Simulation summary

Ba2 O8 Si3 in P2_1/c, monoclinic by r2SCAN meta-GGA → mean Bader charge (Ba) 1.67 e, mean Bader charge (Si) 3.32 e, mean Bader charge (O) -1.66 e
Cu1 Mn1 Ti1 in P4/nmm, tetragonal by PET-OMat-S (machine-learned potential) → lowest optical phonon at the zone centre (negative if imaginary) 120.3 cm⁻¹
Ga2 Sc1 Sr1 in P4/mmm, tetragonal by r2SCAN meta-GGA → energy of formation -0.52 eV per atom
Hf2Pd2GaBi in I-42d by r2SCAN meta-GGA → bulk modulus 127 GPa
Mo0.25W0.75Se2 on InSe by r2SCAN+rVV10 → binding energy 14.3 meV/Å², spacing 3.52 Å, interface dipole -0.0356 eV
Cl8 K5 Na3 in R-3m, rhombohedral by HSE06 hybrid DFT → calculated least direct gap 6.48 eV, calculated band gap with spin-orbit coupling 6.44 eV
Ag2 Cl9 K3 Sn1 in P-3m1, trigonal by r2SCAN+rVV10 → interband onset 1.24 eV, sunlight absorbed by an opaque piece 87 %, daylight through a 10 nm film 85 %, width of hyperbolic range 0.00 eV, mean interband ε2 from 800 to 2500 nm 0.95
Na2 Ni1 O4 Pb1 in C2/m, monoclinic, temperature: 300 by Boltzmann equation in PET-OMat, on a structure that the potential relaxed and DFT didn't → share of the heat-carrying phonons' scattering that is by four-phonon collisions at 300 K by the Boltzmann equation in a learned potential 3.1 %, free path beyond which half of the heat is carried at 300 K by the Boltzmann equation in a learned potential 34.4 nm, lattice thermal conductivity along a at 300 K by the Boltzmann equation in a learned potential 3.36 W/(m K), lattice thermal conductivity along b at 300 K by the Boltzmann equation in a learned potential 3.39 W/(m K), lattice thermal conductivity along c at 300 K by the Boltzmann equation in a learned potential 3.14 W/(m K)